1. Ir7Al [Fm-3m]: GGA-PBEsol unit cell volume 446.7 Å³, number of atoms in the cell 32, volume per atom 13.96 Å³
2. VS2H [R3m]: optB88-vdW conventional cell volume (hexagonal axes) 161.5 Å³, number of formula units Z 3
3. Ba2In2Se5 [Pbca]: r2SCAN+D3 volume of the unit cell 2218 Å³, number of atoms in the cell 72
4. Pd2AuSn [P4/mmm]: HSEsol (remark: doubtful: it relaxed to a cell whose proportions differ from the given one's by over 8%) cell volume V (Z = 1) 65.14 Å³
5. In2PAs [R-3m]: GFN1-xTB (tight binding) volume of the unit cell (hexagonal axes) 235.4 Å³, number of formula units Z 3
6. rock-salt SnSe [Fm-3m]: r2SCAN+rVV10 unit-cell volume (8 atoms) 212.8 Å³
7. C15H20O3 [Cc]: r2SCAN+rVV10 volume of the conventional unit cell 1213 Å³, number of formula units Z 4
8. Na2CoMnO4 [I-4m2]: PW91 (remark: doubtful) unit cell volume (Z = 2) 167.6 Å³
9. Cr2MoVN4 [P-6m2]: r2SCAN meta-GGA volume of the unit cell (Z = 1) 69.50 Å³
10. LiIn2BiSe2 [I-4m2]: r2SCAN meta-GGA unit cell volume (Z = 2) 360.7 Å³
11. GaAl3AsP2Sb [Cm]: HSE06 hybrid DFT unit-cell volume 369.6 Å³, number of atoms in the cell 16, volume per atom 23.10 Å³
12. RbAgS [P-6m2]: r2SCANh unit cell volume (3 atoms) 81.17 Å³, volume per atom 27.06 Å³
13. Ca2La2Ir8As5P3 [Imm2]: PET-OMat-S (machine-learned potential) volume of the unit cell 743.9 Å³, number of formula units Z 2, volume per atom 18.60 Å³
14. TmAgSe2 [Pnma]: r2SCAN meta-GGA unit cell volume (Z = 4) 396.0 Å³
15. La3Ir2PtZn3 [P-62m]: r2SCAN meta-GGA conventional cell volume 189.5 Å³, number of formula units Z 1
16. Ba4Mg3ZnAl2 [Cm]: r2SCAN meta-GGA unit cell volume 678.3 Å³, number of atoms in the cell 20
17. CsLiSnBr6 [P312]: PBEsol+D3(BJ) unit cell volume (9 atoms) 312.3 Å³, volume per atom 34.70 Å³
18. Pb2CdS3 [Immm]: PET-OMAD-S (machine-learned potential) conventional cell volume (12 atoms) 283.8 Å³
19. Pt5InAl [P4/mmm]: GGA-PBEsol conventional cell volume (Z = 1) 112.3 Å³, volume per atom 16.04 Å³
20. WC-type VC: GGA-PBEsol volume of the conventional unit cell (Z = 1) 18.09 Å³
21. SrScZn4 [Pmmm]: SOGGA11 cell volume 136.4 Å³, number of formula units Z 1
22. hexagonal close-packed Al: SevenNet-l3i5 (machine-learned potential) cell volume V (2 atoms) 32.97 Å³, volume per atom 16.48 Å³
23. PtZnGe2 [P-3m1]: GGA-PBE unit-cell volume (Z = 1) 75.12 Å³
24. Ga4AlAs5 [R3m]: PET-OMat-S (machine-learned potential) unit cell volume (hexagonal axes) 712.9 Å³, number of formula units Z 3